DFT results

According to RPBE, a (010)-oriented Ti3MoGa2 surface (space group Cmmm) has an adsorption energy of H by RPBE of -0.46 eV, an adsorption energy of OH by RPBE of -1.19 eV and an adsorption energy of H less that of OH by RPBE of 0.73 eV.
According to RPBE, a (0001)-oriented Ru4Rh5 surface (space group R-3m) (slab: large) has an adsorption energy of H by RPBE of -0.393 eV.